DFT results

* rhombohedral Sb (0001)/tetragonal GeO$_2$ (100) stack: r²SCAN+rVV10 shortest nearest-neighbour distance across the interface 2.98 angstrom, interface dipole -1.48 eV
* BaYIn in No. 129: DFT-r2SCAN barium electric field gradient (V$_{zz}$) 1.40 ×10²¹ V/m², EFG asymmetry (Ba) 0.00, magnitude of C$_Q$(Ba) 7.96 MHz, Ba NQR frequency ν$_{NQR}$ (highest line) 3.98 MHz, yttrium electric field gradient (V$_{zz}$) 3.82 ×10²¹ V/m², EFG asymmetry (Y) 0.00
* NaRbBi$_2$S$_4$ in No. 5: DFT-r2SCAN (remark: without LO-TO splitting) highest phonon wavenumber at q = 0 (without LO–TO splitting) 284 cm-1
* Cs$_3$KPo$_2$O$_6$ in No. 164: r²SCAN+rVV10 Po–O nearest-neighbor distance 1.96 angstrom, K–O nearest-neighbor distance 2.70 angstrom, Cs–O nearest-neighbor distance 3.04 angstrom
* Cs3Pb2NpSe6 in C2/m: r²SCAN+rVV10 E$_{form}$ -1.22 eV/atom
* SrGe$_2$O$_5$ in No. 15: G0W0 with spin-orbit coupling calculated energy band gap 5.99 eV
* Ca$_2$NiPt$_4$Si$_3$ in No. 115: DFT-r2SCAN B 126 GPa
* Cd$_3$ZnSTe$_3$ (11-20) surface in No. 160, 8.8 Å thick layer: DFT-PBEsol CBM depth below vacuum 3.94 eV
* Co$_2$Al$_3$Si in No. 227: DFT-r2SCAN orbital-resolved DOS at E$_F$ for Co 3d (eV⁻¹ per Co atom) 0.37, orbital-resolved DOS at E$_F$ for Al 3p (eV⁻¹ per Al atom) 0.092, orbital-resolved DOS at E$_F$ for Si 3p (eV⁻¹ per Si atom) 0.15
* NiTi3Te6 in R-3: DFT-r2SCAN plasma energy 1.99 eV, Fermi velocity v$_F$ (rms) 2.94 ×10⁵ m/s, ρλ 41.2 ×10⁻¹⁶ Ω m², minimum plasma energy ħω_p 1.70 eV, maximum plasma frequency 2.12 eV, ρλ product along the best axis 37.2 ×10⁻¹⁶ Ω m²
* PrPtSi in I41md: DFT-r2SCAN shear elastic modulus 42.6 GPa, E 114 GPa, Poisson's ratio 0.34, density 9.30 g/cc, B 120 GPa, universal anisotropy factor A$_U$ 0.07
* B2 MgAg in Pm-3m, (211) surface: DFT-r2SCAN workfunction 3.69 eV
* SrAlTaO5 in C2/c: DFT-r2SCAN volume 13.3 Å^3/atom
* InGaAs$_2$ in No. 160: PET-OMat-S (machine-learned potential) minimum optical phonon frequency ω$_{min}$ at the Γ point (imaginary modes negative) 36.79 cm-1
* Ba$_2$BiSbS$_5$ in No. 36: HSE06 + SOC 300 K thermoelectric power (TEP) without doping -6 uV/K, 600 K thermoelectric power (TEP) without doping 22 uV/K, 900 K thermoelectric power (TEP) without doping 31 uV/K
* Sr$_3$CaCu$_4$O$_8$ in No. 47: DFT-r2SCAN shear elastic modulus 73.5 GPa, E 185 GPa, Poisson's ratio 0.26, density 5.56 g/cc, B 120 GPa, universal anisotropy factor A$_U$ 0.83